{"compound": "Ba2AgNi3F12", "space_group": "#12", "method": "r2SCAN+U", "electron density of states mass [m_e]": 8.1, "effective density of conduction states at 300 K [per cm³]": 5.7e+20, "distance to the next conduction band of its spin [eV]": 4.01, "distance to the conduction bottom of the other spin [eV]": 3.72, "hole mass [m_e]": 6.6, "hole density of states mass [m_e]": 4.3}